DFT results

tetragonal Sc2NiAg (space group P4/mmm, #123)
functional: rSCAN
unit-cell volume: 70.95 Å³
number of formula units Z: 1

orthorhombic Ca3TaN3 (space group Cmcm, #63)
functional: DFT (PBEsol)
cell volume V: 467.5 Å³
number of atoms in the cell: 28
volume per atom: 16.70 Å³

tetragonal YAu2Ge2 (space group I4/mmm, #139)
functional: r2SCAN+rVV10
cell volume V (Z = 2): 195.3 Å³

Pd6MnNiS8 (space group P2/m)
functional: DFT (r2SCAN)
volume of the unit cell (Z = 1): 275.3 Å³
volume per atom: 17.20 Å³

rhombohedral Ga3Al2As5 (space group R3m, #160)
functional: DFT (r2SCAN)
cell volume (hexagonal axes): 684.3 Å³
number of formula units Z: 3
volume per atom: 22.81 Å³

monoclinic HB3O5 (space group P2_1, #4)
functional: DFT (r2SCAN)
conventional cell volume: 122.2 Å³
number of formula units Z: 2

HfMoV2S8 (space group P2/m)
functional: MACE-MPA-0 (machine-learned potential)
cell volume V: 215.0 Å³
number of formula units Z: 1

tetragonal TiNi5Cu2 (space group I4/mmm, #139)
functional: MACE-MPA-0 (machine-learned potential)
conventional cell volume (Z = 2): 187.0 Å³

orthorhombic MgFe2O4 (space group Imma, #74)
functional: vdW-DF2
unit cell volume (Z = 4): 309.1 Å³

orthorhombic TiMo2NbTe8 (space group Pmm2, #25)
functional: rev-vdW-DF2
conventional cell volume (Z = 1): 310.1 Å³

Sn2GeSi2 (space group R-3m)
functional: DFT (r2SCAN)
unit cell volume (hexagonal axes): 786.4 Å³
number of formula units Z: 6

hexagonal CaCuSn (space group P6_3/mmc, #194)
functional: DFT (r2SCAN)
volume of the conventional unit cell: 135.3 Å³
number of formula units Z: 2